LAK gives Si₃GeSn₂ (P3m1, No. 156) a density of states N(E) averaged over approximately EF ± 0.4 eV of 0.134 states/eV per atom.
mBEEF predicts that In₂Sc₆CN (P4/mmm, No. 123) (1:1 superlattice) has a density of states N(E) averaged over approximately EF ± 0.4 eV of 0.368 states/eV per atom.
BLYP gives Cu6SnO8 (Fm-3m) a density of states N(E) averaged over approximately EF ± 0.4 eV of 0.447 states/eV per atom.
vdW-DF gives Ta on the Mo site in MoNb₂Si₂ (P4/mbm, No. 127) (1 in every 6 substituted) a density of states N(E) averaged over approximately EF ± 0.4 eV of 0.625 states/eV per atom.